| Crystal | Symmetry | Theory | Result |
|---|---|---|---|
| CaSO4 | I41/amd, No. 141 | DFT-PBE | total magnetic moment 0.00 μB per formula unit |
| TlAgSe | P213 | r2SCAN+rVV10 | net moment per formula unit 0.00 μB |